Task: estimate the PET-OMAD-S+D3(BJ) (machine-learned potential) result for AlSiS3 (space group #162).
Answer: unit cell volume (Z = 2) 182.2 Å³

Q: What does r²SCAN give for MgZnGeSb2 (space group #187)?
A: The unit cell volume is 264.2 Å³, the number of atoms in the cell is 10 and the volume per atom is 26.42 Å³.